DFT results

1. In2ZnPt2 [P-3m1]: r²SCAN unit cell volume 92.85 Å³, number of atoms in the cell 5
2. Pd [Fm-3m]: r²SCAN unit cell volume 59.69 Å³, number of atoms in the cell 4